Computed values

Compound & Space group & Case & Functional & Remark & Result \\
\hline
Mg$_4$Pd$_{15}$Cu & P4/mmm, tetragonal & - & r2SCAN meta-GGA & - & shortest Pd–Cu distance 2.71 Å; Pd–Pd nearest-neighbor distance 2.71 Å; shortest Mg–Pd distance 2.77 Å \\
CsYTiSe$_4$ & P2$_1$/m, monoclinic & - & r2SCAN+rVV10 shifted to the HSE06 gap & - & refractive index extrapolated to infinite wavelength 2.41; ε$_∞$ 5.80; 589 nm refractive index 2.65; birefringence in the long-wavelength limit 0.127; birefringence Δn at 589 nm 0.199; direct absorption onset at α = 1 μm⁻¹ 2.68 eV \\
V$_2$B & I4/mcm, tetragonal & - & r2SCAN meta-GGA & - & ε′(633 nm) 3.3; optical dielectric constant (imaginary part, 633 nm) 32 \\
YCoGa5 & P4/mmm & - & r2SCAN meta-GGA & - & yttrium electric field gradient (V$_{zz}$) -0.41 ×10²¹ V/m²; EFG asymmetry parameter η at the Y site 0.00 \\
Ca$_3$MnCl$_8$ & R$\bar{3}$m, rhombohedral & - & HSE06 hybrid DFT & - & calculated E$_g$ 5.40 eV \\
MgCd3O4 & Cmmm & holes & r2SCAN + spin-orbit coupling & The undoped crystal's own electrons and holes change the coefficient by 10 μV/K or more up to 10¹⁸ per cm³ at 600 K and up to 10¹⁹ at 900 K, and the second set's often at heavier doping and lower temperature too. Those values, of which some even have their sign reversed, hang on the gap, and on giving electrons and holes the same relaxation time. r2SCAN usually makes a gap too narrow. HSE06 gives these bands a gap of 1.33 eV & S (600 K, doping 1e+18 cm⁻³) 313 uV/K; S (600 K, doping 1e+19 cm⁻³) 569 uV/K; S (600 K, doping 1e+20 cm⁻³) 382 uV/K; S (600 K, doping 1e+21 cm⁻³) 192 uV/K \\
1L Bi$_2$Se$_3$ contacted by Y(0001) & - & - & r2SCAN+rVV10 & the sheet didn't stay whole & unrelaxed interfacial cleavage energy 5.240 J/m2; interlayer spacing at the contact 1.864 Å; work function Φ of the contact 3.368 eV; change in E$_{vac}$ after adding the 2D layer 1.419 eV \\
B$_{2}$C$_{2}$Dy & P4/mbm, tetragonal & - & r2SCAN meta-GGA & - & Bader volume averaged over Dy sites 14.4 Å^3; Bader volume averaged over B sites 3.5 Å^3; Bader volume averaged over C sites 14.6 Å^3 \\
CaPtGe & Imm2, orthorhombic & - & r2SCAN meta-GGA & - & germanium electric field gradient (V$_{zz}$) 7.23 ×10²¹ V/m²; EFG asymmetry parameter η at the Ge site 0.10; Ge NQCC (absolute value) 34.3 MHz; highest-frequency Ge NQR line 5.71 MHz \\
ScNiRhCu & Pmmm, orthorhombic & - & r2SCAN meta-GGA & - & absorptive part of the interband relative permittivity at 0.5 eV 36; absorptive part of the interband relative permittivity at 0.75 eV 20; absorptive part of the interband relative permittivity at 1 eV 23; absorptive part of the interband relative permittivity at 1.25 eV 16; absorptive part of the interband relative permittivity at 1.5 eV 22; absorptive part of the interband relative permittivity at 2 eV 31 \\
La$_4$SnSeS$_2$ & P2/m, monoclinic & - & r2SCAN+rVV10 & - & ρλ along the worst axis 36.8 ×10⁻¹⁶ Ω m² \\
BiInSe$_3$ & Pnma, orthorhombic & - & r2SCAN+rVV10 & - & bulk elastic modulus 36 GPa \\
RbLiCrO$_4$ & P31c, trigonal & - & HSE06 hybrid DFT & - & calculated E$_g$ 4.43 eV \\
Cs2NaAu3(CN)6 & P63/mmc & - & r2SCAN meta-GGA & - & electron polaron coupling constant α 2.81; stabilisation energy of the electron polaron 47 meV; mean polar LO phonon energy 16 meV \\
C$_6$H$_{13}$N$_3$O$_2$S & P$\bar{1}$, triclinic & - & r2SCAN+rVV10 & - & electron effective mass along an axis tilted 19 degrees from [10$\bar{1}$] 16 m0; electron effective mass along an axis tilted 21 degrees from [1$\bar{1}$1] 27 m0 \\
Ca$_2$MgIr$_2$ & Immm, orthorhombic & - & r2SCAN meta-GGA & - & L* 75; CIELAB a* 1; b* value 5; CIELAB chroma 5 \\